Compound & Symmetry & Case & Method & Remark & Result \\
\hline
PdAgGa2 & C2/m & - & r²SCAN & - & mass per unit volume 8.92 g cm⁻³; energy relative to the most stable decomposition products 29 meV/atom; cohesive energy (E$_{coh}$) 3.48 eV atom⁻¹; DOS at E$_F$ 0.25 per eV per atom \\
tetragonal ScVSb & No. 139 & - & HSE06 & - & lowest q = 0 optical phonon frequency ν$_{opt}$ (minus sign if imaginary) 65.11 cm-1 \\
cubic TaRu$_3$ & No. 221 & - & PBEsol with spin–orbit coupling & - & ω$_p$ 7.7 eV; v$_F$,rms 0.57 ×10⁶ m/s; density of states at the Fermi level for both spins 1.02 per eV per atom; EPC constant λ 0.72; transport electron-phonon coupling constant 0.70; phonon energy at which the cumulative transport electron-phonon coupling reaches half its total 17 meV \\
monoclinic ordered W$_{0.5}$Mo$_{0.5}$Ge$_2$ & No. 12 & - & PBEsol & - & electronic density of states near the Fermi level (within about 0.2 eV) 0.261 states/eV per atom \\
orthorhombic Sr$_2$Au$_5$Sb$_3$ & No. 72 & - & r2SCAN+rVV10 & - & minimum gold–antimony bond distance d$_{min}$ 2.62 Å; minimum strontium–gold bond distance d$_{min}$ 3.41 Å \\
monoclinic GeAsP & No. 5 & evaluated at temperature T = 600 K & r2SCAN+rVV10 & - & lattice thermal conductivity κ$_L$ in the a direction 2.5 W m⁻¹ K⁻¹; κ$_L$,b 10 W m⁻¹ K⁻¹; κ$_L$,c 9.6 W m⁻¹ K⁻¹ \\
orthorhombic AgIO$_2$F$_2$ & No. 63 & - & r2SCAN+rVV10 & - & energy above the convex hull 0.0 meV/atom; cohesive energy (E$_{coh}$) 2.94 eV atom⁻¹; mass per unit volume 5.20 g cm⁻³; ΔH$_f$ (incl. SOC) -0.912 eV atom⁻¹ \\
monoclinic Mg$_2$ZrO$_4$ & No. 12 & hole carriers & HSE06 with spin–orbit coupling & - & S (300 K, doping 1e+18 cm⁻³) 568 uV/K; S (300 K, doping 1e+19 cm⁻³) 371 uV/K; S (300 K, doping 1e+20 cm⁻³) 189 uV/K; S (300 K, doping 1e+21 cm⁻³) 95 uV/K \\
Rb3Ir2H9 & P63/mmc & - & r²SCAN & - & bulk modulus 19 GPa \\
orthorhombic ordered Ga$_{0.375}$Al$_{0.625}$As & No. 25 & neutral missing As atom (v$_\text{As}$) (site 5 of 6), 64-atom simulation cell, with respect to the elemental phases & r²SCAN & - & formation enthalpy 4.23 eV \\
Sr7Bi3O2 & I4/mmm & - & r2SCAN+rVV10 & metallic, and in good metals electrons carry most of the heat & electronic contribution to the thermal conductivity (WF law, PBEsol with SOC, 300 K) 8.3 W m⁻¹ K⁻¹; Pugh's ductility index (B/G) 1.86; speed of longitudinal sound waves 3.43 km/s; shear sound velocity 1.92 km/s; average elastic wave velocity v$_m$ 2.14 km/s; Debye temperature (Θ$_D$) 206 K; minimum lattice contribution to the thermal conductivity 0.42 W m⁻¹ K⁻¹ \\
Cs2CrBr2Cl4 & Fmmm & - & r2SCAN+U+rVV10 & - & magnetization M 0.22 μB/atom \\
monoclinic CaIn$_2$I$_4$ & No. 12 & - & LDA & - & hole effective mass (harmonic mean over directions) 2.109 m0; isotropic shear modulus μ (Hill approximation) 7.16 GPa; polycrystalline Young's modulus (Hill) 18.96 GPa; Hill-averaged Poisson ratio 0.324; longitudinal sound velocity v$_l$ (polycrystalline) 2.322 km/s \\
monoclinic CaP$_2$N$_4$ & No. 9 & - & r²SCAN & - & minimum phosphorus–nitrogen bond distance d$_{min}$ 1.61 Å; minimum calcium–nitrogen bond distance d$_{min}$ 2.34 Å \\
3C-SiC & F-43m & Rh on Si's site & r2SCAN with HSE06 band edges & further charges may be stable & free-to-bound emission linewidth at 300 K (hole capture in charge state 0) 0.37 eV \\
cubic Ca$_{24}$Hf$_3$RuO$_{32}$ & No. 221 & - & r²SCAN & - & mass per unit volume 4.08 g cm⁻³; energy relative to the most stable decomposition products 12 meV/atom; cohesive energy (E$_{coh}$) 5.99 eV atom⁻¹ \\
monoclinic ordered Sr$_{0.5}$Ca$_{0.5}$O$_2$ & No. 5 & - & GW (G0W0 from r2SCAN) & - & theoretical band-gap energy 6.31 eV \\
monoclinic SnI$_3$Cl & No. 4 & - & r2SCAN+rVV10 & - & energy above the convex hull 24 meV/atom; cohesive energy (E$_{coh}$) 2.40 eV atom⁻¹; mass per unit volume 4.08 g cm⁻³; ΔH$_f$ (incl. SOC) -0.570 eV atom⁻¹ \\
tetragonal Pt$_2$Ni$_2$GeSi & No. 99 & - & PBEsol & - & lowest q = 0 optical phonon frequency ν$_{opt}$ (minus sign if imaginary) 86.62 cm-1 \\
VRh2 & Cmcm & - & SevenNet-0 (machine-learned potential) & - & lowest q = 0 optical phonon frequency ν$_{opt}$ (minus sign if imaginary) 61.89 cm-1 \\
Cu5MnF12 & C2/m & - & r2SCAN+U & - & Cu 3d orbital occupancy per atom 9.1; Cu 3d-band center vs. VBM (occupied states) -4.43 eV; Mn 3d orbital occupancy per atom 5.1; Mn 3d-band center vs. VBM (occupied states) -2.08 eV; F 2p orbital occupancy per atom 5.7; F 2p-band center vs. VBM (occupied states) -4.82 eV \\
orthorhombic Tm$_3$Pt$_2$Ga$_9$ & No. 71 & - & r²SCAN & - & imaginary part of the dielectric constant due to interband transitions at 3 eV 18; imaginary part of the dielectric constant due to interband transitions at 5 eV 9.1 \\
rhombohedral Sr$_6$YSc(BO$_3$)$_6$ & No. 148 & evaluated at temperature T = 300 K & r²SCAN & - & 3rd-order/2nd-order force ratio in percent for thermal displacements with classical statistics 14; percent of heat-carrying phonon scattering due to four-phonon processes 15; percentage contribution of tunneling to thermal conductivity 26 \\
monoclinic Mg$_6$AuIn$_3$ & No. 11 & - & r²SCAN & - & (ρλ)_max (worst transport axis) 15.5 ×10⁻¹⁶ Ω m² \\